crystal  symmetry  theory  bulk modulus B [GPa]
Ba8Pd3Au  R-3m  r2SCAN+rVV10  14
ScInN2  P-4m2  SevenNet-l3i5 (machine-learned potential)  127